Computed values

| formula | space group | system | theory | remark | enthalpy of formation [eV per atom] |
|---|---|---|---|---|---|
| HfWS3Se | R3m, no. 160 | - | r2SCAN+D3(BJ) | - | -1.17 |
| Ta5Zn | P4/mmm, no. 123 | - | r²SCAN | - | 0.00 |
| Mg4Au3As | R-3m | - | r²SCAN | - | -0.53 |
| TiNbMoSi | P4mm, no. 99 | - | MS0 | - | -0.32 |
| PtAl7 | Fmmm, no. 69 | - | HSE | doubtful: it includes the strain energy of another functional's geometry | -0.28 |
| KNa2LaBr6 | R3, no. 146 | - | r2SCAN+rVV10 | - | -1.99 |
| TiGaB | P-6m2, no. 187 | - | optB88-vdW | - | -0.26 |
| CuAlGeS4 | I-4, no. 82 | - | r²SCAN | - | -0.73 |
| defect chalcopyrite zinc indium selenide | - | - | r2SCAN+rVV10 | - | -0.74 |
| LiNdOTe | P4/nmm, no. 129 | - | r2SCAN+rVV10 | - | -2.44 |
| MnRhSn | P6_3/mmc, no. 194 | - | r²SCAN | - | -0.40 |
| Sc2Fe | I4/mcm | no spin | r²SCAN | - | 0.17 |